DFT results

r2SCAN predicts that L12 Mn3Sb has a mass density of 7.31 g/cm³, a formation energy ΔEcp relative to the most competing phases of 57 meV/atom, an atomisation energy per atom of 3.13 eV atom⁻¹ and a density of states at the Fermi level of 0.75 per eV per atom.
r2SCAN+D4 predicts that GeSb4Te4 in #164 has a mean atomic volume of 31 A^3/atom.
r2SCAN gives CaPdCuZn in #160 a ħω_p of 6.40 eV, a square root of the mean-square Fermi velocity of 8.90 ×10⁵ m/s, a product of resistivity and mean free path of 11.0 ×10⁻¹⁶ Ω m², a smallest intraband plasma frequency of 4.69 eV, a ħω_p (max) of 7.10 eV and a resistivity–mean free path product along the best axis of 9.26 ×10⁻¹⁶ Ω m².
PBEsol gives GeTe2 in #164 (on the lattice of PtTe2) a density of states within about 0.2 eV of the Fermi energy of 0.494 states/eV per atom and a mean carrier speed at the Fermi energy of 11.62 10⁵ m/s.
BEEF-vdW gives Ba4TiSn2RuO12 in R-3m (remark: doubtful: it includes the strain energy of another functional's geometry) a formation enthalpy of -2.4 eV atom⁻¹.
r2SCAN shifted to the HSE06 gap gives CsHoW2O8 in #164 (remark: 4f levels left out) a threshold energy for direct absorption of 1 per micrometer of 6.31 eV, a theoretical absorption onset relative to the band gap of 0.10 eV, a threshold energy for direct absorption of 10 per micrometer of 6.53 eV, a linear absorption coefficient (direct transitions, 589 nm) of 0.00 per μm and an ideal solar conversion efficiency of a 0.5 micron thick PV cell without phonon-assisted absorption of 0.0 %.
r2SCAN+U predicts that Li7Co5O12 in P-1 has a Néel temperature of 11 K, a mean-field ordering temperature of 27 K, a paramagnetic Curie temperature θp of -22 K, a width of the magnon spectrum of 15 meV and a highest magnon speed of 4.8 km s⁻¹.
HSE06 predicts that MgLa2SiO6 in #87 has a mean atomic volume of 11 A^3/atom.
r2SCAN predicts that Pt8Cu2Au in #12 has an average Bader volume of Pt of 16.0 Å3, an average Bader volume of Cu of 10.1 Å3 and an average Bader volume of Au of 15.5 Å3.
DD-RSH-CAM predicts that Pt at an interstitial site (Pt(i)) in cubic InP in #216 (remark: further charges may be stable) has a ZPL position for electron capture by a center of charge +1 of 0.97 eV, a Franck–Condon shift for electron capture at charge +1 of 0.19 eV, a mean phonon energy ħω for electron capture at q = +1 of 26 meV, a HR factor S, lower limit (e⁻ capture, charge state +1) of 7.4, a classical electron capture barrier for charge state +1 of 0.77 eV and an emission peak energy for radiative electron capture in charge state +1 of 0.77 eV.
r2SCAN predicts that FeNi5Pd6 in #10 has a site-projected magnetic moment of Fe of 3.44 μ_B.
HSE06 gives YPt2Au3 in #44 a theoretical energy band gap of 0.0 eV.
r2SCAN gives MnCo5 in #123 a ρ × λ (worst axis) of 9.87 ×10⁻¹⁶ Ω m² and a spin polarization of the current of 63 %.
r2SCAN predicts that Ba2Ag3ZnSn4 in P-4m2 has an average QTAIM charge of Ba of 1.28 e, an average QTAIM charge of Ag of -0.52 e, an average QTAIM charge of Zn of -0.04 e and an average QTAIM charge of Sn of -0.24 e.
HSE06 predicts that the Ti–H complex (Ti(Hf)–H(i)) in o-HfO2 in #29 (remark: some electrons of Ti_Hf–H_i(-6) may be the host's own; Ti_Hf–H_i(-6) may not be converged) has an ε(3-/6-) − Ev of 5.91 eV and an Ec − ε(3-/6-) of 0.17 eV.
r2SCAN predicts that NaSr3NbO6 in R-3c (at 300 K) has a lattice thermal conductivity κL of 3.9 W/m·K, an isotopically pure κph of 3.9 W/m·K, a κL at 100 nm grain size of 2.8 W/m·K, a lattice thermal diffusivity of 1.6 mm²/s, a constant-volume heat capacity of 2.38 MJ/(m³ K) and a heat-capacity-weighted anharmonic linewidth-to-frequency ratio in percent of 2.6.